MgAgZn2 (space group I4/mmm, No. 139) was studied in HSE06, where its wavenumber of the lowest-lying optical phonon at the Brillouin zone centre (negative if imaginary) equals 108.6 cm-1.